BiSbIn2O6 (R3) by r²SCAN → unit cell volume (hexagonal axes, Z = 3) 449.7 Å³, volume per atom 14.99 Å³
PbAs2O6 (P-31m) by MACE-MPA-0 (machine-learned potential) → volume of the conventional unit cell 120.0 Å³, number of formula units Z 1
ScBi2AlO6 (R3) by MACE-MPA-0 (machine-learned potential) → unit cell volume (hexagonal axes) 445.2 Å³, number of formula units Z 3
B1 CrC by AM05 → unit cell volume (8 atoms) 65.40 Å³